{"formula": "Cu2MnSiSe4", "sg": "#121", "xc": "hybrid DFT (HSE06)", "frequency of the lowest Γ-point optical mode (negative values denote imaginary frequencies) [cm-1]": 57.27}
{"formula": "La8Ir3PdAu4", "sg": "#166", "xc": "DFT (r2SCAN)", "absorption cross section per unit volume of a small sphere in water from 400 to 700 nm [μm²/μm³]": 20, "absorption cross section per unit volume of a small sphere in water from 700 to 1350 nm [μm²/μm³]": 4.6}
{"formula": "HfPdSi", "sg": "#62", "xc": "r²SCAN+SOC", "remark": "The undoped crystal's own electrons and holes change the coefficient by 10 μV/K or more up to 10²⁰ per cm³ at 300 K, up to 10²¹ at 600 K and up to 10²¹ at 900 K, and the second set's often at heavier doping and lower temperature too. Those values, of which some even have their sign reversed, hang on the overlap, and on giving electrons and holes the same relaxation time. HSE06 gives these bands no gap", "Seebeck coefficient S (undoped, DOS scattering, 300 K) [μV K⁻¹]": -18, "Seebeck coefficient S (undoped, DOS scattering, 600 K) [μV K⁻¹]": -28, "Seebeck coefficient S (undoped, DOS scattering, 900 K) [μV K⁻¹]": -26}
{"formula": "C22H26F6N6O8PtS2", "sg": "#2", "xc": "r²SCAN+rVV10", "O–S nearest-neighbor distance [Å]": 1.45, "N–Pt nearest-neighbor distance [Å]": 1.99}
{"formula": "ScFe2Si2", "sg": "Pbcm", "case": "at 300 K", "xc": "DFT (r2SCAN)", "frequency at 50% cumulative lattice thermal conductivity [cm-1]": 112, "frequency at 90% cumulative lattice thermal conductivity [cm-1]": 229}
{"formula": "La2Zr2GeO9", "sg": "#12", "case": "P-for-O substitution (P_O) (site 3 of 7), 1 out of 18", "xc": "DFT (PBEsol)", "net spin magnetisation per cell [Bohr magnetons]": 1, "max. atomic spin moment ms [Bohr magnetons]": 0.376}
{"formula": "NiGeO2", "sg": "P4/nmm", "xc": "DFT (LDA)", "V/N [Å³/atom]": 11.5}
{"formula": "YRhGe3", "sg": "#107", "xc": "DFT (r2SCAN)", "real part of the dielectric constant at a wavelength of 633 nm": -1.4, "imaginary part of the relative permittivity at 633 nm": 26}